Within r2SCAN + spin-orbit coupling, p-type carriers in tetragonal Si3C (P-4m2) (remark: The undoped crystal's own electrons and holes change the coefficient by 10 μV/K or more up to 10²⁰ per cm³ at 300 K, up to 10²¹ at 600 K and up to 10²¹ at 900 K, and the second set's often at heavier doping and lower temperature too. Those values hang on the overlap, and on giving electrons and holes the same relaxation time. r2SCAN can close a real gap. HSE06 gives these bands no gap) is found to have a maximum PF/τ at 300 K of 25 ×10¹⁰ W/(m K² s), a maximum PF/τ at 600 K of 70 ×10¹⁰ W/(m K² s) and a maximum PF/τ at 900 K of 100 ×10¹⁰ W/(m K² s).
Electrons in BiSe2 (C2/m) was studied in HSE06 + spin-orbit coupling, where its maximum PF/τ at 300 K with a Seebeck coefficient of at least 100 μV/K in magnitude equals 8.2 ×10¹⁰ W/(m K² s).
P-type carriers in monoclinic AgIn(SO4)2 (C2/m) was studied in HSE06 + spin-orbit coupling (remark: The holes are so heavy that they may hop rather than move in bands, which the calculation assumes), where its maximum PF/τ at 300 K equals 14 ×10¹⁰ W/(m K² s), its maximum PF/τ at 600 K equals 14 ×10¹⁰ W/(m K² s) and its maximum PF/τ at 900 K equals 13 ×10¹⁰ W/(m K² s).
Holes in Ba2CaB6O12 (R-3c) was studied in HSE06 + spin-orbit coupling, where its maximum PF/τ at 300 K equals 16 ×10¹⁰ W/(m K² s), its maximum PF/τ at 600 K equals 18 ×10¹⁰ W/(m K² s) and its maximum PF/τ at 900 K equals 17 ×10¹⁰ W/(m K² s).